DFT results

## V4CuAuC2 [P-6m2]
r2SCAN meta-GGA results
real part of the dielectric function at 633 nm: -1.7
imaginary relative permittivity (2nk) at 633 nm: 30